| Crystal | Symmetry | Functional | Lowest zone-centre optic mode frequency (negative when imaginary) [cm^-1] |
|---|---|---|---|
| Sn₃PtS₆Se₂ | P3m1, #156 | rVV10 | 16.72 |